Calculated properties

- TmFe2O4 [R-3m]: r²SCAN E above hull 46 meV per atom, electronic density of states at the Fermi level N(EF) 0.15 per eV per atom, unrenormalized Sommerfeld coefficient γ0 2.38 mJ/(mol K²), calculated density 6.79 g/cm3, net magnetisation without the 4f contribution 0.00 μB per formula unit
- SrCoPdGa [Pmm2, orthorhombic], superlattice, 1/1 stacking: PBEsol+DMFT Sommerfeld coefficient γ 50.36 mJ/(mol K²)
- Ti2TaIr [P42/mmc]: r²SCAN E above hull 0.0 meV per atom, cohesive energy 6.71 eV/atom, electronic density of states at the Fermi level N(EF) 0.68 per eV per atom, unrenormalized Sommerfeld coefficient γ0 6.44 mJ/(mol K²), calculated density 12.09 g/cm3, ΔHf (incl. SOC) -0.614 eV/atom
- TiP-type HfP: r²SCAN E above hull 0.0 meV per atom, cohesive energy 6.31 eV/atom, electronic density of states at the Fermi level N(EF) 0.27 per eV per atom, unrenormalized Sommerfeld coefficient γ0 1.28 mJ/(mol K²), calculated density 9.68 g/cm3, ΔHf (incl. SOC) -1.436 eV/atom; vs experimental value: density 9.742 g/cm³ (X-ray)